Calculated properties

Co6Fe5Ge [Immm] | r2SCAN | magnetic moment: 25.49 μB/formula unit
UY6O12 [R-3] | r2SCAN | magnetic moment per formula unit: 0.00 μB
MnCeLi2O4 [I-4m2] | r²SCAN+U | magnetic moment: 0.00 μB/formula unit
V3S2Te4 [P3m1] | r²SCAN+SOC (remark: another spin order may be lower) | net magnetic moment: 3.25 μB per formula unit
K5CuO2Se [P4/mmm] | HSEsol | net magnetic moment: 0.00 μB per formula unit
LaMnSbO [P4/nmm] | PBE | net moment m per formula unit: 0.00 Bohr magnetons
Hf2ScN3 [P63/mmc] | r2SCAN | total spin moment: 0.00 μB per formula unit
VTiCS [P-3m1] | r2SCAN | total magnetic moment: 0.00 μB per formula unit